## cubic Rb2LiHgF6 (space group Fm-3m)
SevenNet-0 (machine-learned potential) results
isotropic aggregate V$_P$: 3.132 km s⁻¹
polycrystalline transverse sound velocity: 1.543 km s⁻¹
Debye temperature (elastic): 203.5 K

## Li$_2$YScSeS$_3$ (space group Pm)
GGA-PBEsol results
isotropic aggregate V$_P$: 5.278 km s⁻¹
polycrystalline transverse sound velocity: 3.089 km s⁻¹
Debye temperature (elastic): 381.5 K

## BaTiO$_3$ (space group Pm$\bar{3}$m), pressurized to 12 GPa
PET-OMat-S (machine-learned potential) results
isotropic aggregate V$_P$: 7.744 km s⁻¹
polycrystalline transverse sound velocity: 4.460 km s⁻¹
Debye temperature (elastic): 638.8 K
experiment: BaTiO3 (P4mm) at ambient pressure: longitudinal speed of sound = 5.47 km/s (ceramic, poled, along poling axis), transverse speed of sound = 3.16 km/s (ceramic, poled, 90° cut to poling axis)

## Y$_2$Cu$_2$Te$_3$S (space group Cm)
r2SCAN meta-GGA results
isotropic aggregate V$_P$: 4.125 km s⁻¹
polycrystalline transverse sound velocity: 2.294 km s⁻¹
Debye temperature (elastic): 257.5 K

## Tl$_3$PoF (space group Pm$\bar{3}$m)
DFT-LDA results
isotropic aggregate V$_P$: 2.534 km s⁻¹
polycrystalline transverse sound velocity: 1.286 km s⁻¹
Debye temperature (elastic): 142.8 K

## NbV$_4$Rh (space group F$\bar{4}$3m)
PET-OMat-S (machine-learned potential) results
isotropic aggregate V$_P$: 5.865 km s⁻¹
polycrystalline transverse sound velocity: 2.812 km s⁻¹
Debye temperature (elastic): 386.7 K

## MoGa$_6$ (space group Fm$\bar{3}$m)
PET-OMat-S (machine-learned potential) results
remark: doubtful: the cell is unstable against strain in DFT
isotropic aggregate V$_P$: 4.636 km s⁻¹
polycrystalline transverse sound velocity: 2.660 km s⁻¹
Debye temperature (elastic): 340.8 K

## Al$_6$CuNi$_5$ (space group Immm)
r2SCAN meta-GGA results
isotropic aggregate V$_P$: 6.931 km s⁻¹
polycrystalline transverse sound velocity: 3.946 km s⁻¹
Debye temperature (elastic): 542.9 K

## KNaSrSn (space group F-43m)
PET-OMat-S (machine-learned potential) results
isotropic aggregate V$_P$: 3.210 km s⁻¹
polycrystalline transverse sound velocity: 1.875 km s⁻¹
Debye temperature (elastic): 190.7 K

## Mg$_2$Cd$_2$Se$_3$S (space group Pmm2)
GGA-PBEsol results
isotropic aggregate V$_P$: 4.742 km s⁻¹
polycrystalline transverse sound velocity: 2.665 km s⁻¹
Debye temperature (elastic): 321.6 K

## Ba$_6$SnO$_8$ (space group Fm$\bar{3}$m)
r2SCAN meta-GGA results
isotropic aggregate V$_P$: 4.788 km s⁻¹
polycrystalline transverse sound velocity: 2.595 km s⁻¹
Debye temperature (elastic): 313.2 K

## TaTiGeSi$_3$ (space group C2)
GGA-PBEsol results
isotropic aggregate V$_P$: 6.723 km s⁻¹
polycrystalline transverse sound velocity: 4.116 km s⁻¹
Debye temperature (elastic): 555.6 K

## Cs$_4$Zn$_2$SnSi (space group Amm2)
GGA-PBEsol results
isotropic aggregate V$_P$: 2.153 km s⁻¹
polycrystalline transverse sound velocity: 1.063 km s⁻¹
Debye temperature (elastic): 105.0 K